Computed values

With r2SCAN+DMFT at 600 K, paramagnetic, we obtain for InRuO4 [P21/c] (double counting: following, bands: r2scan, kelvin: 600) a largest long-time local moment (z component, paramagnetic DMFT) of 2.22 Bohr magnetons and a largest single-axis instantaneous local moment from dynamical mean-field theory of 2.576 Bohr magnetons.
Calculations on orthorhombic TmNiO<sub>3</sub> [Pnma] (double counting: fixed, bands: r2scan, kelvin: 600) with r2SCAN+DMFT at 600 K with a fixed double counting, paramagnetic (remark: 4f moments left out) yield a largest long-time local moment (z component, paramagnetic DMFT) of 1.44 Bohr magnetons and a largest single-axis instantaneous local moment from dynamical mean-field theory of 1.66 Bohr magnetons.